HSE06 hybrid DFT gives Cl<sub>3</sub>Mg<sub>3</sub>P (space group Pm) a conventional cell volume (Z = 1) of 194.5 Å³.
r2SCAN meta-GGA predicts that BeHgZn2S3Se (space group Cm) has a unit-cell volume of 327.3 Å³ and a number of atoms in the cell of 16.
PBE0 gives FeGaLa<sub>2</sub>O<sub>6</sub> (space group R-3) (remark: not the ground state) a volume of the conventional unit cell (hexagonal axes, 30 atoms) of 357.9 Å³.
r2SCAN meta-GGA gives At<sub>2</sub>O<sub>6</sub>Zn (space group P2<sub>1</sub>) a unit-cell volume (18 atoms) of 254.7 Å³ and a volume per atom of 14.15 Å³.
GGA-PBEsol predicts that scandium tantalate (space group Cmc2<sub>1</sub>) has a volume of the conventional unit cell (Z = 4) of 302.8 Å³ and a volume per atom of 12.62 Å³.
r2SCAN meta-GGA predicts that LaRh<sub>3</sub>Si<sub>2</sub> (space group P6/mmm) has a unit-cell volume of 99.66 Å³ and a number of atoms in the cell of 6.
r2SCAN meta-GGA predicts that As<sub>3</sub>Co<sub>3</sub>Mn<sub>2</sub>V (space group Imm2) has a unit-cell volume (18 atoms) of 252.9 Å³.
GGA-PBEsol predicts that aluminum tantalate (space group C2/c) has a volume of the conventional unit cell of 225.6 Å³ and a number of atoms in the cell of 24.
r2SCAN meta-GGA gives HgK<sub>2</sub>O<sub>2</sub> (space group I4/mmm) a unit-cell volume (10 atoms) of 212.1 Å³.
SevenNet-l3i5 (machine-learned potential) gives O<sub>6</sub>SnSr<sub>2</sub>Zr (space group Pmm2) a cell volume of 143.8 Å³ and a number of formula units Z of 1.
r2SCAN meta-GGA predicts that stannite copper zinc germanium sulfide (space group I-42m) has a unit cell volume of 296.5 Å³ and a number of formula units Z of 2.
r2SCAN+rVV10 gives Ruddlesden-Popper distrontium iridium tetroxide a unit-cell volume of 768.9 Å³ and a number of atoms in the cell of 56.
r2SCAN meta-GGA gives N<sub>7</sub>TaZr<sub>6</sub> (space group R-3) a cell volume (hexagonal axes, 42 atoms) of 496.0 Å³.
r2SCAN+D3(BJ) gives BiCs<sub>2</sub>Li<sub>4</sub>Sb (space group Pmm2) a unit-cell volume (Z = 1) of 254.9 Å³.
r2SCAN+D3(BJ)-ATM gives AlOPSe<sub>2</sub>Te (space group P1) a cell volume (Z = 1) of 151.8 Å³.
GGA-PBEsol gives zinc telluride a unit cell volume (Z = 4) of 223.0 Å³.
GGA-PBEsol predicts that Hf<sub>4</sub>N<sub>3</sub> (space group I4/mmm) has a unit cell volume (14 atoms) of 182.2 Å³ and a volume per atom of 13.01 Å³.
GGA-PBEsol predicts that Ba3SiO5 (space group P-43m) has a volume of the unit cell (Z = 1) of 161.6 Å³ and a volume per atom of 17.96 Å³.
GGA-PBEsol gives Ge<sub>2</sub>NbSi<sub>2</sub>Ti (space group F222) a volume of the conventional unit cell (24 atoms) of 356.8 Å³.
GGA-PBE predicts that NiSiTa (space group F-43m) has a unit-cell volume of 182.0 Å³ and a number of formula units Z of 4.
GGA-PBE predicts that CCaO<sub>2</sub>Sc<sub>2</sub> (space group I4/mmm) has a unit cell volume (12 atoms) of 182.2 Å³ and a volume per atom of 15.18 Å³.
GGA-PBEsol predicts that CrB-type molybdenum monoboride has a unit-cell volume of 81.31 Å³ and a number of atoms in the cell of 8.
MACE-MPA-0+D3(BJ) (machine-learned potential) predicts that zinc-blende BP (space group F-43m) has a cell volume (Z = 4) of 90.13 Å³ and a volume per atom of 11.27 Å³.
r2SCAN meta-GGA gives AuCd<sub>2</sub>InSe<sub>4</sub> (space group Cm) a cell volume V (16 atoms) of 453.5 Å³.